DFT results

[r2SCAN+rVV10] La4NiSb5 [No. 14]: magnetic moment per atom = 0.0 Bohr magnetons per atom
[r²SCAN] Zr2Rh5ZnB2 [No. 127]: average imaginary part of the interband relative permittivity (800–2500 nm) = 37
[r²SCAN] Ni2MnS4 [No. 74]: resistivity–mean free path product along the worst axis = 29.3 ×10⁻¹⁶ Ω m², current spin polarisation P = 97 %
[r2SCAN+rVV10] Ba3In2P4(110) slab [No. 15], terminated by InP over Ba, from the bulk band edges: surface ionization potential = 3.7 eV
[r2SCAN+U+rVV10] Rb4NiSbCl12 [No. 65]: distance to the convex hull = 13 meV atom⁻¹, mass density = 3.27 g cm⁻³, spin-orbit-corrected formation energy per atom = -1.496 eV/atom
[r²SCAN] ScIn2NpO8 [No. 65]: Np 6d orbital occupancy per atom = 1.7, centre of gravity of the occupied Np 6d states with respect to the top of the valence band = -3.93 eV, Np 5f orbital occupancy per atom = 3.5, centre of gravity of the occupied Np 5f states with respect to the top of the valence band = -2.56 eV, O 2p orbital occupancy per atom = 4.7, centre of gravity of the occupied O 2p states with respect to the top of the valence band = -2.37 eV
[r²SCAN] BaCr6S8 [No. 148]: shear modulus = 32.5 GPa, modulus of elasticity = 81.7 GPa, negative ratio of transverse to axial strain = 0.26, mass density = 3.99 g cm⁻³, hydrostatic bulk modulus = 54.1 GPa, elastic anisotropy index Aᵁ = 0.40
[PET-OMat-S (machine-learned potential)] RbCrS2 [No. 15] (remark: doubtful: it relaxed to a cell whose proportions differ from the given one's by over 8%): B0 = 21 GPa
[r²SCAN] InGeIrO6 [P-31c], at 300 K: phonon frequency below which 50% of the heat is carried for a grain size of 100 nm = 89 cm-1, phonon frequency below which 90% of the heat is carried for a grain size of 100 nm = 195 cm-1
[HSE06+D3(BJ)] Ca2CdIBr5 [No. 8]: calculated VBM–CBM gap = 3.7 eV
[HSE] Ba2BiAlS5(011) slab [No. 62], terminated by BaS over BiS2, from the bulk band edges: surface ionization potential = 5.4 eV
[r2SCAN+U] ZnNiMnF6 [No. 163] (remark: without LO-TO splitting): highest optical phonon frequency at Γ = 490 cm-1
[r²SCAN] Fe5Ga3 [Cmmm]: relative change in magnetic moment per unit volumetric strain, (dM/M)/(dV/V) = 0.57, hydrostatic bulk modulus = 146 GPa
[DD-r2SCANH with spin-orbit coupling] CaTe3O8 [No. 84]: calculated VBM–CBM gap = 4.5 eV
[r²SCAN] YRh4Ga2Al(01-18) slab [No. 166], terminated by Rh over YRh2Ga2Al: outward relaxation of surface Rh atoms relative to the slab center = -0.37 Å
[r2SCAN0] CaAg2SnTe4 [I-42m]: calculated smallest direct gap = 2.162 eV
[r²SCAN] perovskite SrIrO3 [Pnma]: shear modulus = 65 GPa
[r²SCAN] PdAg2Bi [No. 216]: unscreened Drude ħω_p = 5.19 eV, lowest plasmon energy ħω_pl = 10.98 eV, plasmonic figure of merit −ε′/ε″ at 633 nm = 0.22, total solar absorptance of an opaque surface = 39 %, VLT (10 nm film) = 22 %, average imaginary part of the interband relative permittivity (800–2500 nm) = 29
[r²SCAN] RuSi(100) slab [No. 12], terminated by RuSi over RuSi: direction-averaged surface stress (tensile positive) = 3.9 N/m
[r2SCAN+rVV10] Cs3PbNp3S8 [R-3m]: current spin polarisation P = 100 %
[r2SCAN+rVV10] Cs3OsN3 [P63/m]: average Bader charge of Cs = 0.80 e, average Bader charge of Os = 1.27 e, average Bader charge of N = -1.22 e
[r2SCAN+U] CaCu3MnRu3O12 [No. 148]: Bader volume averaged over Ca sites = 11.0 Å^3, Bader volume averaged over Cu sites = 9.5 Å^3, Bader volume averaged over Mn sites = 7.8 Å^3, Bader volume averaged over Ru sites = 10.2 Å^3, Bader volume averaged over O sites = 10.6 Å^3
[r²SCAN] τ-MnAl [No. 123]: pressure coefficient of the highest-frequency mode = 6.9 cm-1/GPa, −∂ln ν/∂ln V for the topmost phonon mode = 2.04, lowest mode gamma of vibrations at 50 cm-1 or higher = 1.58, bulk modulus of elasticity = 95 GPa
[r²SCAN] Sc2AuSi2 [No. 12]: N(EF) = 0.52 per eV per atom
[HSE] CaTlSCl, two-dimensional crystal, two monolayers in the same orientation, thallium above sulfur (remark: doubtful): ionization potential = 7.5 eV
[HSE] HfAgCu [No. 107]: lowest optical-branch frequency at the BZ center (negative for an imaginary mode) = 125.0 cm-1
[r2SCAN+rVV10] Fm-3m CoSi2(111)/P63/mmc Ru(0001) junction: ideal work of separation = 4.39 J/m^2, closest atomic contact across the interface = 2.28 Å, work function difference (CoSi2 minus Ru) = 0.0968 eV
[r²SCAN] La2AgSi [No. 38]: elastic stiffness C11 = 93.9 GPa, elastic stiffness C12 = 39.1 GPa, elastic stiffness C13 = 40.0 GPa, elastic stiffness C22 = 92.9 GPa, elastic stiffness C23 = 41.7 GPa, elastic stiffness C33 = 88.5 GPa
[HSE] NiSb2Se6 [No. 12]: density of states within about 0.2 eV of the Fermi energy = 0.336 states/eV per atom
[r2SCAN+rVV10 with HSE06 band edges] SnS2 on GeH (remark: unreliable, as it has next to no gap; this method failed a lab check: barrier for holes): valence-band edge of GeH above that of SnS2 = 2.281 eV
[r²SCAN] Ni2Pd [No. 71]: maximum local moment m_max = 0.91 μ_B, Js = 0.62 T, unsigned degree of spin polarisation at EF = 80 %, energy by which FM order is favored over the best competing order = 49 meV per magnetic atom
[OFR2] Sn2Bi2Te5 [No. 8] (remark: doubtful: it includes the strain energy of another functional's geometry): formation enthalpy = -0.2 eV/atom